DFT results

- AgZnAlF6 in P-31c, No. 163, holes: r2SCAN + spin-orbit coupling (remark: The holes are so heavy that they may hop rather than move in bands, which the calculation assumes) highest power factor over relaxation time (300 K) 15 ×10¹⁰ W/(m K² s)